First-principles data

1. amorphous Sb28Se62Te10: r2SCAN+rVV10 (remark: a learned potential made the glass; this method failed its lab check; its conductivities tend to be low) Allen-Feldman thermal conductivity (100 K) 0.147 W/(m K), Allen-Feldman thermal conductivity (150 K) 0.156 W/(m K), Allen-Feldman thermal conductivity (200 K) 0.159 W/(m K), Allen-Feldman thermal conductivity (250 K) 0.161 W/(m K), Allen-Feldman thermal conductivity (400 K) 0.163 W/(m K), Allen-Feldman thermal conductivity (500 K) 0.164 W/(m K)